optPBE-vdW predicts that Nb6PdRh [Pm-3, cubic] has a unit-cell volume (Z = 1) of 139.3 Å³.
MACE-MPA-0+D3(BJ) (machine-learned potential) predicts that Al2CS [P3m1, trigonal] has a unit-cell volume of 60.88 Å³ and a number of formula units Z of 1.
N12 gives B2InN5Sc2 [P-1, triclinic] a unit-cell volume (Z = 2) of 212.1 Å³.
DFT (r2SCAN) predicts that SbSiV6 [Pm-3, cubic] has a unit-cell volume of 110.6 Å³ and a number of atoms in the cell of 8.
DFT (r2SCAN) gives Li2P2Sr [I4/mmm, tetragonal] a unit-cell volume (10 atoms) of 185.1 Å³.
DFT-LDA gives α-OSn a unit-cell volume of 65.40 Å³, a number of formula units Z of 2 and a volume per atom of 16.35 Å³.
DFT (r2SCAN) predicts that As2GaInO8 [P-1, triclinic] has a unit-cell volume of 121.6 Å³ and a number of formula units Z of 1.
DFT (r2SCAN) gives Au2In3Sr [C2/m, monoclinic] a unit-cell volume of 889.2 Å³ and a number of atoms in the cell of 36.
PET-MAD-S 1.6 (machine-learned potential) gives bcc Sn [Im-3m, cubic] a unit-cell volume (2 atoms) of 53.28 Å³ and a volume per atom of 26.64 Å³.
DFT (r2SCAN) predicts that ordered In0.625Ga0.375Te [C2, monoclinic] has a unit-cell volume of 1024 Å³ and a number of atoms in the cell of 32.
r²SCAN+rVV10 predicts that La4Si3 [I-43d, cubic] has a unit-cell volume of 804.7 Å³, a number of atoms in the cell of 28 and a volume per atom of 28.74 Å³.
DFT (PBEsol) predicts that MoW8 [I4/mmm] has a unit-cell volume of 281.8 Å³, a number of atoms in the cell of 18 and a volume per atom of 15.65 Å³.